Computed values

crystal  symmetry  case  theory  result
Pd3Te8  R-3  -  rSCAN  mean density of states in a window of roughly ±0.4 eV centred on EF 0.513 states/eV per atom
CNb3Si  Cmcm  -  r2SCAN meta-GGA  volume 14 A^3/atom
HgGa4As4Se  R3m  Se on As's site, site 3a at 0 0 0.05  HSE06 hybrid DFT  (+1/0) level relative to the valence band maximum 0.98 eV; (+1/0) level's depth below the conduction band minimum 0.00 eV
BaF10Ga2Sr  Imm2  -  PET-MAD-S 1.6+D3(BJ) (machine-learned potential)  volume 15 A^3/atom
NbO6SnTa  Cm  (001) biaxial strain, ε = +1%  SevenNet-l3i5 (machine-learned potential)  softest optical mode frequency at q = 0 (negative if unstable) -81.67 cm-1
CeCs2S4Sn  P2/m  -  r2SCAN+rVV10  volume 30 A^3/atom
Ni4O8Sr  R-3m  Si on the Ni site (SiNi) (site 1 of 2), 1 of 8 replaced  HSE06 hybrid DFT  net spin magnetization integrated over the cell 4 Bohr magnetons; maximum local spin moment 1.665 Bohr magnetons
FeLa2O6Sn  R-3  -  r2SCAN+U  mean Bader atomic volume of lanthanum 18.2 Å3; mean Bader atomic volume of iron 9.1 Å3; mean Bader atomic volume of tin 9.4 Å3; mean Bader atomic volume of oxygen 12.8 Å3